Formula	Space group	Theory	Exfoliation energy without relaxing the layer [meV/Å²]	Layer spacing in the crystal [Å]	Shortest contact between layers [Å]
Cs(NH₃)₂Cl	C2/c	r²SCAN+rVV10	23.0	6.32	2.33